Mg10AlBi (C2)
functional: SevenNet-0 (machine-learned potential)
unit cell volume (Z = 2): 551.8 Å³

Rh8InGaAl6 (I4/mmm)
functional: PBEsol
unit-cell volume: 434.7 Å³
number of formula units Z: 2

CdI2-type SiS2 (P-3m1)
functional: r2SCAN+D4
unit-cell volume (3 atoms): 54.79 Å³

2H-SiGe
functional: SevenNet-0 (machine-learned potential)
conventional cell volume: 88.27 Å³
number of formula units Z: 2

Sc7Pd2Te2 (Imm2)
functional: PET-OMat-S (machine-learned potential)
unit-cell volume: 499.6 Å³
number of formula units Z: 2

TcAl4 (Cm)
functional: r2SCAN
conventional cell volume (Z = 6): 452.7 Å³

W
functional: r2SCAN
unit cell volume: 31.82 Å³
number of atoms in the cell: 2

AuSb3 (P4/mmm)
functional: PET-OMat-S (machine-learned potential)
cell volume: 109.6 Å³
number of formula units Z: 1
volume per atom: 27.39 Å³

Ni5SiAs (P4/mmm)
functional: SevenNet-0 (machine-learned potential)
conventional cell volume (7 atoms): 83.40 Å³

wurtzite LiF (P63mc)
functional: r2SCAN
volume of the conventional unit cell (Z = 2): 39.20 Å³

TmVSi3 (P63/mmc)
functional: PBE
volume of the conventional unit cell (10 atoms): 166.3 Å³

α-MoB2 (P6/mmm)
functional: r2SCAN
volume of the conventional unit cell (Z = 1): 26.27 Å³
volume per atom: 8.758 Å³

MoGeSi (I4mm)
functional: PET-OMAD-S (machine-learned potential)
volume of the conventional unit cell: 84.19 Å³
number of formula units Z: 2

Ca3Cu2Ga9 (Immm)
functional: r2SCAN
cell volume: 507.4 Å³
number of formula units Z: 2
volume per atom: 18.12 Å³

NaYTe2 (R-3m)
functional: HSE06
volume of the conventional unit cell (hexagonal axes): 379.9 Å³
number of formula units Z: 3

Ge6SSe4Te (Cm)
functional: r2SCAN
unit cell volume (24 atoms): 578.5 Å³